We ran GGA-PBEsol on Fe2Pt7 (space group P-31m, trigonal) (+1.5% [0001] uniaxial strain) and found that its magnetic moment per atom is 0.93 μ_B/atom.
When K3RhO4 (space group I4/mmm, tetragonal) is calculated with r²SCAN, the magnetic moment per atom is 0.25 μ_B/atom.
When TlNiAlF6 (space group P312, trigonal) (+1.2% isotropic strain within the (0001) plane) is calculated with RS-DDH, the magnetic moment per atom is 0.22 μ_B/atom.
When MgMnAl2 (space group P4/nmm, tetragonal) is calculated with r²SCAN, the magnetic moment per atom is 0.76 μ_B/atom.
When Ir2WO7 (space group P-1, triclinic) is calculated with r²SCAN+rVV10 (remark: the magnetic order is undecided), the magnetic moment per atom is 0.09 μ_B/atom.
We ran PBEsol+U on the (10-10) surface of K2UF6 (space group P-62m) (5.7 Å film) and found that its magnetic moment per atom is 0.22 μ_B/atom.
We ran r²SCAN+U on KFe2Mo2O10H3 (space group C2/m, monoclinic) and found that its magnetic moment per atom is 0.00 μ_B/atom.
When UGeTe4 (space group Cmc21) is calculated with HSE06+D3, the magnetic moment per atom is 0.00 μ_B/atom.
We ran r²SCAN on NbWMoCr (space group F-43m, cubic) and found that its magnetic moment per atom is 0.02 μ_B/atom.
We ran r²SCAN+U on Fe3TiSn2(PO4)6 (space group R3, rhombohedral) and found that its magnetic moment per atom is 0.00 μ_B/atom.
When Sr2YPdO6 (space group P21/c, monoclinic) is calculated with r²SCAN, the magnetic moment per atom is 0.10 μ_B/atom.
When LiBa2Sr2AgSc2HfO8Te2 (space group I-4m2, tetragonal) is calculated with r²SCAN, the magnetic moment per atom is 0.00 μ_B/atom.